Calculated properties

compound, space group, theory, reflectance at a wavelength of 450 nm [%], reflectance at a wavelength of 550 nm [%], reflectance at a wavelength of 633 nm [%], reflectance at a wavelength of 650 nm [%]
AuZnAl, Fddd, r2SCAN, 56, 85, 88, 88
Mg3Pd4Au, "Pmmm, No. 47", r2SCAN, 58, 61, 63, 64